DFT results

At the r²SCAN+rVV10 level, cubic RuAl (110) deposited on rhombohedral CuInO2 (01-12) (remark: this method failed a lab check: work of separation) shows an interfacial work of separation of 1.97 J/m².

At the HSE06+BSE level, cubic SnMg6O8 [Fm-3m] ((001) in-plane biaxial strain of -1.5%) shows a BSE refractive index at 589 nm of 1.832.

According to r2SCAN meta-GGA, Ca4TbO(BO3)3 [Cm] has a largest longitudinal component of the piezoelectric stress tensor in any direction of 0.90 C/m2, a maximum d33 over all directions of 7.6 pC/N, a largest shear piezoelectric strain coefficient of 13.9 pC/N, a hydrostatic piezoelectric strain coefficient (magnitude) of 2.7 pC/N, an effective g33 along the optimum direction of 72.7 mV m/N and a max. thickness-mode k² of 4.4 %.

According to r²SCAN+rVV10, triclinic C12H11CuIN3O [P-1] has an elastic tensor component C44 of 5.7 GPa, an elastic tensor component C55 of 4.9 GPa, an elastic tensor component C66 of 9.4 GPa, an elastic tensor component C14 of 1.1 GPa, an elastic tensor component C15 of 2.1 GPa and an elastic tensor component C16 of 3.6 GPa.